crystal; symmetry; case; method; remark; result
Mg₃CaSi₄O₁₂; C2; holes; HSE06 + SOC; -; "Seebeck coefficient at 900 K (doping 1e+18 per cm³) 842 μV/K; Seebeck coefficient at 900 K (doping 1e+19 per cm³) 643 μV/K; Seebeck coefficient at 900 K (doping 1e+20 per cm³) 445 μV/K; Seebeck coefficient at 900 K (doping 1e+21 per cm³) 246 μV/K"
TiAsTe; Immm; holes; HSE06 + SOC; -; "Seebeck coefficient at 900 K (doping 1e+18 per cm³) 4 μV/K; Seebeck coefficient at 900 K (doping 1e+19 per cm³) 5 μV/K; Seebeck coefficient at 900 K (doping 1e+20 per cm³) 14 μV/K; Seebeck coefficient at 900 K (doping 1e+21 per cm³) 56 μV/K"
Ga3AlN4; Cm; electrons; HSE06 + SOC; -; "Seebeck coefficient at 900 K (doping 1e+18 per cm³) -451 μV/K; Seebeck coefficient at 900 K (doping 1e+19 per cm³) -258 μV/K; Seebeck coefficient at 900 K (doping 1e+20 per cm³) -98 μV/K"
ZrSc₃Ag₃S₈; R-3m; mobile electrons; HSE06 + SOC; -; "Seebeck coefficient at 900 K (doping 1e+18 per cm³) -785 μV/K; Seebeck coefficient at 900 K (doping 1e+19 per cm³) -586 μV/K; Seebeck coefficient at 900 K (doping 1e+20 per cm³) -389 μV/K; Seebeck coefficient at 900 K (doping 1e+21 per cm³) -200 μV/K"
Zr2NiRuBi2; I-42d; electrons; HSE06 + SOC; -; "Seebeck coefficient at 900 K (doping 1e+18 per cm³) -149 μV/K; Seebeck coefficient at 900 K (doping 1e+19 per cm³) -402 μV/K; Seebeck coefficient at 900 K (doping 1e+20 per cm³) -250 μV/K; Seebeck coefficient at 900 K (doping 1e+21 per cm³) -94 μV/K"
C12H6N4O2Zn; Pc; holes; HSE06 + SOC; -; "Seebeck coefficient at 900 K (doping 1e+18 per cm³) 692 μV/K; Seebeck coefficient at 900 K (doping 1e+19 per cm³) 493 μV/K; Seebeck coefficient at 900 K (doping 1e+20 per cm³) 295 μV/K; Seebeck coefficient at 900 K (doping 1e+21 per cm³) 105 μV/K"
GaTe; R3m; mobile electrons; HSE06 + SOC; -; "Seebeck coefficient at 900 K (doping 1e+18 per cm³) -550 μV/K; Seebeck coefficient at 900 K (doping 1e+19 per cm³) -390 μV/K; Seebeck coefficient at 900 K (doping 1e+20 per cm³) -205 μV/K; Seebeck coefficient at 900 K (doping 1e+21 per cm³) -86 μV/K"
Ba3In2WO9; P-3m1; electrons; HSE06 + SOC; -; "Seebeck coefficient at 900 K (doping 1e+18 per cm³) -810 μV/K; Seebeck coefficient at 900 K (doping 1e+19 per cm³) -612 μV/K; Seebeck coefficient at 900 K (doping 1e+20 per cm³) -413 μV/K; Seebeck coefficient at 900 K (doping 1e+21 per cm³) -210 μV/K"
TlBS₃; P2₁/c; mobile electrons; r2SCAN + SOC; -; "Seebeck coefficient at 900 K (doping 1e+18 per cm³) -692 μV/K; Seebeck coefficient at 900 K (doping 1e+19 per cm³) -494 μV/K; Seebeck coefficient at 900 K (doping 1e+20 per cm³) -299 μV/K; Seebeck coefficient at 900 K (doping 1e+21 per cm³) -124 μV/K"
SrMgB2O5; P21/c; holes; r2SCAN + SOC; The holes are so heavy that they may hop rather than move in bands, which the calculation assumes; "Seebeck coefficient at 900 K (doping 1e+18 per cm³) 826 μV/K; Seebeck coefficient at 900 K (doping 1e+19 per cm³) 628 μV/K; Seebeck coefficient at 900 K (doping 1e+20 per cm³) 429 μV/K; Seebeck coefficient at 900 K (doping 1e+21 per cm³) 232 μV/K"
Sr3InRhO6; R-3c; holes; r2SCAN + SOC; -; "Seebeck coefficient at 900 K (doping 1e+18 per cm³) 819 μV/K; Seebeck coefficient at 900 K (doping 1e+19 per cm³) 621 μV/K; Seebeck coefficient at 900 K (doping 1e+20 per cm³) 422 μV/K; Seebeck coefficient at 900 K (doping 1e+21 per cm³) 223 μV/K"
BiNb3O9; P21/m; holes; r2SCAN + SOC; -; "Seebeck coefficient at 900 K (doping 1e+18 per cm³) 762 μV/K; Seebeck coefficient at 900 K (doping 1e+19 per cm³) 564 μV/K; Seebeck coefficient at 900 K (doping 1e+20 per cm³) 365 μV/K; Seebeck coefficient at 900 K (doping 1e+21 per cm³) 168 μV/K"
BaLaAgTe2Se; Cmcm; electrons; r2SCAN + SOC; -; "Seebeck coefficient at 900 K (doping 1e+18 per cm³) -581 μV/K; Seebeck coefficient at 900 K (doping 1e+19 per cm³) -386 μV/K; Seebeck coefficient at 900 K (doping 1e+20 per cm³) -198 μV/K; Seebeck coefficient at 900 K (doping 1e+21 per cm³) -63 μV/K"
PtMgO₃; R3c; mobile electrons; r2SCAN + SOC; The undoped crystal's own electrons and holes change the coefficient by 10 μV/K or more up to 10¹⁸ per cm³ at 900 K, and the second set's often at heavier doping and lower temperature too. Those values hang on the gap, and on giving electrons and holes the same relaxation time. r2SCAN usually makes a gap too narrow. HSE06 gives these bands a gap of 2.71 eV; "Seebeck coefficient at 900 K (doping 1e+18 per cm³) -822 μV/K; Seebeck coefficient at 900 K (doping 1e+19 per cm³) -635 μV/K; Seebeck coefficient at 900 K (doping 1e+20 per cm³) -437 μV/K; Seebeck coefficient at 900 K (doping 1e+21 per cm³) -240 μV/K"
Sr₂BaSi₃O₉; P-1; holes; r2SCAN + SOC; -; "Seebeck coefficient at 900 K (doping 1e+18 per cm³) 732 μV/K; Seebeck coefficient at 900 K (doping 1e+19 per cm³) 533 μV/K; Seebeck coefficient at 900 K (doping 1e+20 per cm³) 334 μV/K; Seebeck coefficient at 900 K (doping 1e+21 per cm³) 121 μV/K"
AlLaTeO₆; P-31c; mobile electrons; HSE06 + SOC; -; "Seebeck coefficient at 900 K (doping 1e+18 per cm³) -596 μV/K; Seebeck coefficient at 900 K (doping 1e+19 per cm³) -398 μV/K; Seebeck coefficient at 900 K (doping 1e+20 per cm³) -212 μV/K; Seebeck coefficient at 900 K (doping 1e+21 per cm³) -86 μV/K"
sodalite-type Al₆Ca₄O₁₂Te; -; holes; HSE06 + SOC; The holes are so heavy that they may hop rather than move in bands, which the calculation assumes; "Seebeck coefficient at 900 K (doping 1e+18 per cm³) 792 μV/K; Seebeck coefficient at 900 K (doping 1e+19 per cm³) 593 μV/K; Seebeck coefficient at 900 K (doping 1e+20 per cm³) 394 μV/K; Seebeck coefficient at 900 K (doping 1e+21 per cm³) 188 μV/K"
YInSe2; R-3m; holes; HSE06 + SOC; -; "Seebeck coefficient at 900 K (doping 1e+18 per cm³) 455 μV/K; Seebeck coefficient at 900 K (doping 1e+19 per cm³) 265 μV/K; Seebeck coefficient at 900 K (doping 1e+20 per cm³) 105 μV/K"
BaMg(CO3)2; R-3c; holes; HSE06 + SOC; -; "Seebeck coefficient at 900 K (doping 1e+18 per cm³) 770 μV/K; Seebeck coefficient at 900 K (doping 1e+19 per cm³) 571 μV/K; Seebeck coefficient at 900 K (doping 1e+20 per cm³) 374 μV/K; Seebeck coefficient at 900 K (doping 1e+21 per cm³) 186 μV/K"
thortveitite-type Mg₂P₂O₇; -; holes; r2SCAN + SOC; -; "Seebeck coefficient at 900 K (doping 1e+18 per cm³) 804 μV/K; Seebeck coefficient at 900 K (doping 1e+19 per cm³) 605 μV/K; Seebeck coefficient at 900 K (doping 1e+20 per cm³) 408 μV/K; Seebeck coefficient at 900 K (doping 1e+21 per cm³) 219 μV/K"
InCl₃; C2/m; mobile electrons; r2SCAN + SOC; -; "Seebeck coefficient at 900 K (doping 1e+18 per cm³) -600 μV/K; Seebeck coefficient at 900 K (doping 1e+19 per cm³) -404 μV/K; Seebeck coefficient at 900 K (doping 1e+20 per cm³) -224 μV/K; Seebeck coefficient at 900 K (doping 1e+21 per cm³) -107 μV/K"
Hf2ZrNiPd3As4; Pm; electrons; r2SCAN + SOC; The undoped crystal's own electrons and holes change the coefficient by 10 μV/K or more up to 10²¹ per cm³ at 300 K, up to 10²¹ at 600 K and up to 10²¹ at 900 K, and the second set's often at heavier doping and lower temperature too. Those values hang on the overlap, and on giving electrons and holes the same relaxation time. r2SCAN can close a real gap. HSE06 gives these bands no gap; "Seebeck coefficient at 900 K (doping 1e+18 per cm³) -4 μV/K; Seebeck coefficient at 900 K (doping 1e+19 per cm³) -4 μV/K; Seebeck coefficient at 900 K (doping 1e+20 per cm³) -9 μV/K; Seebeck coefficient at 900 K (doping 1e+21 per cm³) -44 μV/K"
YAM (Al₂Y₄O₉); -; mobile electrons; HSE06 + SOC; -; "Seebeck coefficient at 900 K (doping 1e+18 per cm³) -542 μV/K; Seebeck coefficient at 900 K (doping 1e+19 per cm³) -345 μV/K; Seebeck coefficient at 900 K (doping 1e+20 per cm³) -162 μV/K"
SnPtSe; Pca2₁; holes; HSE06 + SOC; -; "Seebeck coefficient at 900 K (doping 1e+18 per cm³) 40 μV/K; Seebeck coefficient at 900 K (doping 1e+19 per cm³) 457 μV/K; Seebeck coefficient at 900 K (doping 1e+20 per cm³) 312 μV/K; Seebeck coefficient at 900 K (doping 1e+21 per cm³) 129 μV/K"
C₁₈H₂₄CdN₁₀O₆; P-1; mobile electrons; HSE06 + SOC; The electrons are so heavy that they may hop rather than move in bands, which the calculation assumes; "Seebeck coefficient at 900 K (doping 1e+18 per cm³) -770 μV/K; Seebeck coefficient at 900 K (doping 1e+19 per cm³) -572 μV/K; Seebeck coefficient at 900 K (doping 1e+20 per cm³) -372 μV/K; Seebeck coefficient at 900 K (doping 1e+21 per cm³) -164 μV/K"
La6MgGe2S14; P3; holes; HSE06 + SOC; -; "Seebeck coefficient at 900 K (doping 1e+18 per cm³) 658 μV/K; Seebeck coefficient at 900 K (doping 1e+19 per cm³) 461 μV/K; Seebeck coefficient at 900 K (doping 1e+20 per cm³) 269 μV/K; Seebeck coefficient at 900 K (doping 1e+21 per cm³) 108 μV/K"
C10H14B2CdCl4N2O4; P-1; holes; HSE06 + SOC; -; "Seebeck coefficient at 900 K (doping 1e+18 per cm³) 769 μV/K; Seebeck coefficient at 900 K (doping 1e+19 per cm³) 570 μV/K; Seebeck coefficient at 900 K (doping 1e+20 per cm³) 371 μV/K; Seebeck coefficient at 900 K (doping 1e+21 per cm³) 167 μV/K"
InHg₂CuS₄; Pmn2₁; holes; HSE06 + SOC; -; "Seebeck coefficient at 900 K (doping 1e+18 per cm³) 94 μV/K; Seebeck coefficient at 900 K (doping 1e+19 per cm³) 508 μV/K; Seebeck coefficient at 900 K (doping 1e+20 per cm³) 327 μV/K; Seebeck coefficient at 900 K (doping 1e+21 per cm³) 145 μV/K"
cubic BAs; F-43m; mobile electrons; HSE06 + SOC; -; "Seebeck coefficient at 900 K (doping 1e+18 per cm³) -660 μV/K; Seebeck coefficient at 900 K (doping 1e+19 per cm³) -462 μV/K; Seebeck coefficient at 900 K (doping 1e+20 per cm³) -269 μV/K; Seebeck coefficient at 900 K (doping 1e+21 per cm³) -112 μV/K"
YScGe2O7; C2; electrons; HSE06 + SOC; -; "Seebeck coefficient at 900 K (doping 1e+18 per cm³) -541 μV/K; Seebeck coefficient at 900 K (doping 1e+19 per cm³) -344 μV/K; Seebeck coefficient at 900 K (doping 1e+20 per cm³) -162 μV/K"
KMgH3; Pm-3m; electrons; r2SCAN + SOC; -; "Seebeck coefficient at 900 K (doping 1e+18 per cm³) -509 μV/K; Seebeck coefficient at 900 K (doping 1e+19 per cm³) -313 μV/K; Seebeck coefficient at 900 K (doping 1e+20 per cm³) -136 μV/K"
AlSr₃Sb₃; Cmce; holes; r2SCAN + SOC; The undoped crystal's own electrons and holes change the coefficient by 10 μV/K or more up to 10¹⁹ per cm³ at 900 K, and the second set's often at heavier doping and lower temperature too. Those values hang on the gap, and on giving electrons and holes the same relaxation time. r2SCAN usually makes a gap too narrow. HSE06 gives these bands a gap of 0.83 eV; "Seebeck coefficient at 900 K (doping 1e+18 per cm³) 147 μV/K; Seebeck coefficient at 900 K (doping 1e+19 per cm³) 398 μV/K; Seebeck coefficient at 900 K (doping 1e+20 per cm³) 228 μV/K; Seebeck coefficient at 900 K (doping 1e+21 per cm³) 66 μV/K"